Compound, Symmetry, Case, Theory, Remark, Result
La4NiIr, C2/m, -, DFT-r2SCAN, "metallic, and in good metals electrons carry most of the heat", ratio of bulk modulus to shear modulus 2.18; compressional wave velocity 2.37 km/s; S-wave velocity V_S 1.27 km/s; mean acoustic wave velocity 1.42 km/s; Debye temperature (Θ_D) 132 K; amorphous limit of the lattice thermal conductivity 0.27 W/(m·K)
Ba2ZnN2, "I4/mmm, #139", -, "AMSET without the carriers' screening of phonons (r²SCAN's bands fitted to HSE06's, with spin-orbit coupling)", -, "μ_e (AMSET, 300 K) 19 cm² V⁻¹ s⁻¹; AMSET power factor at 300 K and optimal electron doping 3.5 μW/(cm K²); AMSET thermopower at n = 10¹⁹ cm⁻³ and T = 300 K -279 μV/K; peak n-type ZT at 300 K with an assumed lattice thermal conductivity 0.09; electron mobility μ_e at 300 K along the second-highest-mobility axis (AMSET) 11 cm² V⁻¹ s⁻¹; intrinsic electron–polar-phonon scattering rate at 300 K 139.1 per ps"
C6H8N2O3, "P-1, #2", -, r²SCAN+rVV10, -, effective mass m_n* for electrons 25° away from [111] 4.2 m_e; effective mass m_n* for electrons 13° away from [1−1−1] 6.6 m_e; conduction-band effective mass along the [1−11] axis 24 m_e
GdTaO4(001) on ferroelectric orthorhombic HfO2(210), -, -, r²SCAN+rVV10 with HSE06 band edges, 4f levels left out, barrier height for holes going from GdTaO4 to HfO2 -0.895 eV; barrier height for electrons going from HfO2 to GdTaO4 -1.33 eV
Ca2MgN2, "C2/m, #12", +1% biaxial strain parallel to (001), DFT-r2SCAN, -, lowest Γ-point phonon frequency excluding acoustic modes (imaginary reported as negative) 143.9 cm-1
BaTeS3, "Pnma, #62", "barium interstitial (Ba(i)), optimal growth conditions for forming the defect", r²SCAN+rVV10 with HSE06 band edges, further charges may be stable, formation energy with the Fermi level at midgap 3.64 eV
CaAcAgTe3, "P2_1/m, #11", -, r²SCAN+rVV10, -, silver electric field gradient (V_zz) 1.51 ×10²¹ V/m²; Ag-site field-gradient asymmetry parameter 0.31; calcium electric field gradient (V_zz) -0.59 ×10²¹ V/m²; Ca-site field-gradient asymmetry parameter 0.09; magnitude of e²qQ/h at the Ca site 0.586 MHz; highest Ca NQR frequency 0.126 MHz
PdTeO3, P21/m, "sheet, 1 layer", rVV10, -, valence band maximum below the vacuum level 4.75 eV
tellurium trioxide, "Pna2_1, #33", -, DFT-r2SCAN, -, Bader volume averaged over Te sites 8.6 Å3; Bader volume averaged over O sites 13.2 Å3
NbRuPdPt, "Pmmm, #47", -, DFT-r2SCAN, -, nearest-neighbour bond length d(Nb–Ru) 2.73 Å; nearest-neighbour bond length d(Pd–Pt) 2.73 Å
lithium aluminum selenide, "I-42d, #122", -, DFT-HSE06, doubtful: it includes the strain energy of another functional's geometry, heat of formation -1.25 eV per atom
BaAl2(P2O7)2, "P-1, #2", -, DFT-r2SCAN, -, specific heat capacity at constant volume c_V (T = 298 K) 0.598 J/(g K)
Cs2KCu44Ag6, "P-3m1, #164", -, DFT-r2SCAN, -, crystal density 6.99 g cm⁻³; energy relative to competing phases 37 meV per atom; atomisation energy per atom 3.56 eV per atom; total density of states (TDOS) at E_F 0.33 per eV per atom
Y4CoInGe4, "C2/m, #12", -, DFT-HSE06, -, theoretical band gap 0.00 eV
LiO8, "Cm, #8", under +4.5% shear between [010] and [100], DFT-PBEsol, "doubtful: the cells may differ in a second way, such as a distortion that only some of them made, so their differences needn't come from the stated change", lowest Γ-point phonon frequency excluding acoustic modes (imaginary reported as negative) -35.61 cm-1
Fe2RhAu, "Pmmm, #47", -, DFT-r2SCAN, -, heat of formation -0.03 eV per atom